First-principles data

Sr2PbTiO6 (No. 87) by SevenNet-0 (machine-learned potential) -> volume of the conventional unit cell (20 atoms) 273.1 Å³
A15 triniobium tin by MACE-MPA-0 (machine-learned potential) -> cell volume V (8 atoms) 152.1 Å³
UO3 (Pnma) by DFT-r2SCAN -> volume of the conventional unit cell (Z = 4) 290.2 Å³
AlInTa2O8 (Cm) by DFT-HSE06 -> unit cell volume (24 atoms) 312.4 Å³
Pt4B3 (No. 15) by DFT-r2SCAN -> unit-cell volume 352.8 Å³, number of atoms in the cell 28
Ag12Zn11In12HfSe36 (P1) by r²SCAN+rVV10 -> unit cell volume (Z = 1) 1866 Å³
Y6GeAs2Se3 (C2/m) by DFT-r2SCAN -> cell volume 590.2 Å³, number of atoms in the cell 24, volume per atom 24.59 Å³
PdAuAgCu (No. 119) by optPBE-vdW -> unit cell volume 128.0 Å³, number of formula units Z 2, volume per atom 16.00 Å³
LuRuO4 (P2/c) by DFT-r2SCAN -> unit-cell volume (Z = 2) 140.9 Å³
SnIr2O6 (Pmma) by r²SCAN+rVV10 -> conventional cell volume 792.7 Å³, number of atoms in the cell 72
Zr4InC2S (No. 187) by DFT-PBEsol -> unit cell volume 131.8 Å³, number of atoms in the cell 8
delafossite copper indium oxide (No. 166) by DFT-PBEsol -> volume of the conventional unit cell (hexagonal axes, Z = 3) 163.6 Å³